Compound & Space group & Method & Phonon energy below which half of the resistivity at 77 K lies [meV] \\
\hline
RhZn & Pm-3m & DFT-r2SCAN & 12 \\
Y$_{2}$AgS & Cmcm & DFT-r2SCAN & 11 \\
La5InAl5 & P-6m2 & DFT-r2SCAN & 8.2 \\
CaLaCuSi$_{3}$ & Fmmm & DFT-r2SCAN & 18 \\
LaRhGe$_{2}$ & Cmcm & DFT-r2SCAN & 11 \\
YRu2Si2 & I4/mmm & DFT-r2SCAN & 16 \\
Cu3Au-type TiIr$_{3}$ & - & DFT-r2SCAN & 17 \\